First-principles data

Compound	Space group	Functional	Unit-cell volume (Z = 2) [Å³]
H2PdZr2	I4/mmm, tetragonal	GGA-PBE	130.1